PET-OMat-S+D3(BJ) (machine-learned potential) gives ordered In$_{0.75}$Al$_{0.25}$Sb [#215] a conventional cell volume of 267.6 Å³ and a number of atoms in the cell of 8.

DFT-PBEsol gives CsBiSeS [#8] a conventional cell volume of 753.5 Å³ and a number of formula units Z of 6.

PET-MAD-S 1.6 (machine-learned potential) gives Zr$_{2}$Si [#129] a conventional cell volume of 118.9 Å³, a number of formula units Z of 2 and a volume per atom of 19.82 Å³.

PET-OMat-S (machine-learned potential) gives Au$_{4}$S$_{3}$ [#141] a conventional cell volume (Z = 4) of 678.5 Å³.

DFT-PBEsol gives Ba$_{2}$AgMg [#38] a conventional cell volume (Z = 2) of 303.3 Å³.

PBEsol+U gives CaTa$_{2}$O$_{6}$ [#12] a conventional cell volume of 245.8 Å³ and a number of formula units Z of 2.

DFT-r2SCAN gives LaNbO$_{4}$ [#13] a conventional cell volume of 165.5 Å³ and a number of formula units Z of 2.

DFT (LDA) predicts that Sc2SbSe [P4/mmm] has a conventional cell volume of 87.05 Å³, a number of atoms in the cell of 4 and a volume per atom of 21.76 Å³.

rev-vdW-DF2 predicts that bcc Rb has a conventional cell volume (2 atoms) of 171.3 Å³.

DFT-PBE gives Sc$_{2}$MnGa$_{6}$ [#225] a conventional cell volume (Z = 4) of 626.4 Å³ and a volume per atom of 17.40 Å³.

PET-OMAD-S (machine-learned potential) gives Na$_{2}$Mg$_{3}$Te$_{4}$ [#215] a conventional cell volume (Z = 1) of 300.5 Å³.

DFT-HSE06 predicts that Be2TeSe [I-42d] has a conventional cell volume of 313.0 Å³ and a number of formula units Z of 4.

DFT-r2SCAN gives BaMg$_{9}$Cd$_{2}$ [#141] a conventional cell volume of 1198 Å³, a number of atoms in the cell of 48 and a volume per atom of 24.96 Å³.

DFT-r2SCAN gives GeSi2O6 [C2/c] a conventional cell volume of 460.4 Å³, a number of atoms in the cell of 36 and a volume per atom of 12.79 Å³.

DFT-PBE gives YRuBi [F-43m] a conventional cell volume (12 atoms) of 295.4 Å³ and a volume per atom of 24.61 Å³.

DFT-PBEsol predicts that MnNbSi$_{2}$ [#4] has a conventional cell volume (8 atoms) of 108.9 Å³.

r²SCAN+rVV10 predicts that InB$_{3}$N$_{4}$ [#8] has a conventional cell volume of 161.8 Å³, a number of atoms in the cell of 16 and a volume per atom of 10.11 Å³.

DFT-r2SCAN gives B1 LuSe a conventional cell volume of 176.2 Å³, a number of atoms in the cell of 8 and a volume per atom of 22.02 Å³.

DFT-r2SCAN predicts that NbW$_{2}$ [#227] has a conventional cell volume (Z = 8) of 419.2 Å³.

DFT-r2SCAN predicts that Sn$_{3}$S$_{2}$Se [#123] has a conventional cell volume (12 atoms) of 304.8 Å³ and a volume per atom of 25.40 Å³.

r²SCAN+rVV10 predicts that Rb$_{2}$AgInBr$_{6}$ [#14] has a conventional cell volume of 630.2 Å³ and a number of formula units Z of 2.

r²SCAN+D4 predicts that α-Bi$_{2}$O$_{2}$(SeO$_{3}$) has a conventional cell volume of 1016 Å³ and a number of formula units Z of 8.

r²SCAN+rVV10 predicts that KPd2As2 [I4/mmm] has a conventional cell volume of 399.6 Å³, a number of atoms in the cell of 20 and a volume per atom of 19.98 Å³.

PET-MAD-S 1.6 (machine-learned potential) gives Cs$_{3}$BiSbCl$_{9}$ [#156] a conventional cell volume (Z = 1) of 481.1 Å³.